Simulation summary

Zr2HfS2Se4 (space group P3m1, no. 156), (0001) biaxial strain, ε_∥ = +1.5%, ε_⊥ = 0
functional: PBEsol0
calculated energy band gap: 1.81 eV

C12N (space group R-3), (0001) surface
functional: r2SCAN+rVV10
surface ionization potential (IP): 3.65 eV

BaLa2TiN4 (space group Cmcm, no. 63)
functional: r2SCAN + SOC
hole-band spin splitting: 0.00 meV
spin-splitting coefficient α_VB: 0.00 eV Å
conduction-band spin splitting: 0.00 meV
spin-splitting coefficient α_CB: 0.00 eV Å

BaYb2O4 (space group Pnma)
functional: r2SCAN
energy above the hull (EAH): 0.0 meV atom⁻¹
E_coh per atom: 5.79 eV/atom
density: 8.67 g/cm³
formation energy with SOC: -3.329 eV/atom

PdPt4Cu (space group P4/mmm, no. 123)
functional: r2SCAN
magnitude of the spin contribution to the palladium magnetic moment in the presence of SOC: 0.09 μB
magnitude of the spin contribution to the platinum magnetic moment in the presence of SOC: 0.06 μB
total m_s (with SOC): 0.32 μB per formula unit

AgCuIn2Se4 (space group I-4, no. 82), at 4 gigapascals
functional: HSE06
lowest Γ-point phonon frequency excluding acoustic modes (imaginary reported as negative): 32.19 cm-1

KBO2 (space group R-3c)
functional: HSEsol
calculated energy band gap: 5.88 eV

MnCoNiZn (space group F-43m)
functional: r2SCAN
DOS(E_F): 0.58 per eV per atom

Sc2Re (space group Pm)
functional: r2SCAN
remark: the magnetic order is undecided
net spin moment: 0.28 Bohr magnetons per atom

Ag6Zn5 (space group C2/m)
functional: r2SCAN
reflectance at 450 nm: 73 %
reflectance at 550 nm: 76 %
reflectance at 633 nm: 78 %
reflectance at 650 nm: 78 %

Hf4ZnGa (space group P4/mcc, no. 124), Si on the Ga site (Si_Ga), 1 of 4 replaced
functional: r2SCAN+SOC
remark: doubtful: it includes the strain energy of another functional's geometry
ΔE_sub: -0.96 eV

Sc4Pd3Au2 (space group C2/m, no. 12)
functional: r2SCAN
per-atom electron population of the occupied Sc(3d) states: 1.8
normalized first moment of the occupied Sc 3d projected density of states about E_F: -2.39 eV
per-atom electron population of the occupied Pd(4d) states: 9.3
normalized first moment of the occupied Pd 4d projected density of states about E_F: -3.25 eV
per-atom electron population of the occupied Au(5d) states: 9.6
normalized first moment of the occupied Au 5d projected density of states about E_F: -5.40 eV

La3FeO6 (space group Cmc21, no. 36)
functional: r2SCAN+U
band gap pressure coefficient: -5.9 meV/GPa
calculated band gap volume deformation potential: 0.73 eV
calculated a_V (lowest direct gap): 1.69 eV
normalized volume derivative of the magnetic moment, (V/M)(dM/dV): 0.02
incompressibility K: 122 GPa

ordered SrSe0.75S0.25 (space group R-3m, no. 166), at 300 kelvin
functional: r2SCAN+rVV10
median free path of the heat carriers: 33 nm
median v_g (heat carriers): 2.2 km/s
median lifetime of the phonons responsible for heat conduction: 15 ps

La4CuO7 (space group C2/m, no. 12), -0.8% uniaxial deformation along [100]
functional: WC
near-Fermi-level density of states (DOS, window half-width ≈ 0.4 eV): 0.063 states/eV per atom

Se-Te-Ge-As glass (28 at.% Te, 22 at.% Ge and 19 at.% As, balance Se)
functional: r2SCAN+rVV10
remark: a learned potential made the glass; its conductivities tend to be high
minimum thermal conductivity at room temperature (Cahill-Pohl model): 0.27 W/m-K
high-temperature limit of the Cahill-Pohl minimum thermal conductivity: 0.28 W/m-K
speed of sound (longitudinal): 2.33 km/s
transverse sound velocity v_t: 1.30 km/s

AgP15 (space group P-1, no. 2)
functional: HSE06 + SOC
intrinsic thermopower along the most conductive direction at 900 K: 324 μV K⁻¹
Seebeck coefficient α without doping (second most conductive axis, T = 900 K): 187 μV K⁻¹
Seebeck coefficient S of the undoped material at 900 K along the principal axis of lowest conductivity: -808 μV K⁻¹

BaLaAgTe2S (space group Cmcm, no. 63), at 300 kelvin
functional: r2SCAN+rVV10
phonon frequency below which 50% of the heat is carried for a grain size of 100 nm: 42 cm-1
phonon frequency below which 90% of the heat is carried for a grain size of 100 nm: 101 cm-1

C15H10BF2NO (space group P-1, no. 2)
functional: HSE06
calculated E_g^dir: 2.79 eV
calculated electronic band gap E_g with SOC included: 2.79 eV

Cs3RuF6 (space group C2/m, no. 12)
functional: r2SCAN
distance between the nearest ruthenium and fluorine atoms: 2.00 Å
distance between the nearest cesium and fluorine atoms: 2.84 Å

La2Cu4Sn3Ge (space group P-4m2)
functional: r2SCAN
reflectance at 450 nm: 49 %
reflectance at 550 nm: 52 %
reflectance at 633 nm: 52 %
reflectance at 650 nm: 53 %

Mn2Fe3Ti(PO4)6 (space group P1, no. 1)
functional: r2SCAN+U
cell volume per atom: 12.2 Å3/atom

ordered Cs0.5Rb1.5CuAs (space group Pm, no. 6)
functional: HSE06
calculated E_g^dir: 1.63 eV
calculated electronic band gap E_g with SOC included: 1.62 eV

PdInSb (space group P42/mmc, no. 131)
functional: r2SCAN
density: 8.35 g/cm³
signed distance to the hull of all other phases (positive above): 41 meV atom⁻¹
E_coh per atom: 3.41 eV/atom
density of states at the Fermi level: 0.32 per eV per atom